First-principles data

C11H15N5O3 (P-1) by r2SCAN+rVV10 -> mean Bader charge (C) 0.66 e, mean Bader charge (H) 0.21 e, mean Bader charge (O) -1.27 e, mean Bader charge (N) -1.32 e
MnGa2Se4 (P-42m), (001) surface, ending in half a plane of Mn over 2 Se by r2SCAN+rVV10 -> moment within spheres of topmost atoms (Mn) 4.10 μB